Computed values

hexagonal YZn3N3 (yttrium zinc nitride) (P6_3/mmc, #194), Al_Zn center, at (x, y, z) = (1/3, 2/3, 0.25), Wyck. 2c, with the crystal's decomposition products as atomic reservoirs by r2SCAN with HSE06 band edges → energy of defect formation with the Fermi level at the gap centre 0.39 eV
monoclinic Cs3LaNp2Te6 (cesium lanthanum neptunium telluride) (C2/m, #12) by r2SCAN+rVV10 → hole effective mass along [010] 2.9 mₑ, hole effective mass mh* at 4° from [100] 6.8 mₑ, hole mass 4° off the ab-plane normal 16 mₑ
cubic Sc6Al2C (scandium aluminum carbide) (Fm-3m, #225) by r2SCAN → average Bader volume of Sc 13.5 Å³, average Bader volume of Al 37.8 Å³, average Bader volume of C 17.1 Å³
monoclinic SrPt4As6 (strontium platinum arsenide) (C2/c, #15), n-type carriers by r2SCAN + spin-orbit coupling (remark: The undoped crystal's own electrons and holes change the coefficient by 10 μV/K or more up to 10¹⁹ per cm³ at 600 K and up to 10¹⁹ at 900 K, and the second set's often at heavier doping and lower temperature too. Those values hang on the gap, and on giving electrons and holes the same relaxation time. r2SCAN usually makes a gap too narrow. HSE06 gives these bands a gap of 0.49 eV) → maximum power factor divided by relaxation time at room temperature 5.7 ×10¹⁰ W/(m K² s), maximum power factor divided by relaxation time at 600 K 15 ×10¹⁰ W/(m K² s), maximum power factor divided by relaxation time at 900 K 26 ×10¹⁰ W/(m K² s)